* A15 W: TM volume of the unit cell 128.9 Å³, number of atoms in the cell 8
* Pt3S8 (R-3, rhombohedral): r2SCAN+D3(BJ)-ATM cell volume (hexagonal axes) 594.7 Å³, number of atoms in the cell 33
* CO2 (R-3m, rhombohedral): DFT (LDA) volume of the conventional unit cell (hexagonal axes) 105.3 Å³, number of atoms in the cell 9, volume per atom 11.70 Å³
* Be3GeN5P (Pna21, orthorhombic): DFT (r2SCAN) conventional cell volume (40 atoms) 334.4 Å³
* PtRh2Ti3 (P4/mmm, tetragonal): DFT (r2SCAN) unit cell volume (6 atoms) 89.68 Å³, volume per atom 14.95 Å³
* Na2ScSe4Y (P2/m, monoclinic): hybrid DFT (HSE06) unit cell volume (8 atoms) 194.7 Å³
* GeTiO4 (Cmmm): PET-MAD-S 1.6 (machine-learned potential) unit cell volume 118.6 Å³, number of atoms in the cell 12, volume per atom 9.883 Å³
* GaGeLiSe4 (I-4, tetragonal): DFT (r2SCAN) volume of the conventional unit cell 348.3 Å³, number of atoms in the cell 14
* As5In7Sb2 (I-4m2, tetragonal): AM05 volume of the conventional unit cell (28 atoms) 846.9 Å³, volume per atom 30.25 Å³
* AsTeY (Pnma, orthorhombic): r2SCAN+rVV10 volume of the unit cell (Z = 4) 301.9 Å³
* GaLa3O6 (Cmc21, orthorhombic): DFT (r2SCAN) unit cell volume 632.4 Å³, number of atoms in the cell 40, volume per atom 15.81 Å³
* Cu2HgSnTe4 (I-42m): DFT (PBEsol) unit cell volume (Z = 2) 472.5 Å³